First-principles data

Ru2O2I3Br (space group C2) by r2SCAN+rVV10 => mean distance d_avg of the 2 nearest atoms from the I site 2.707 Å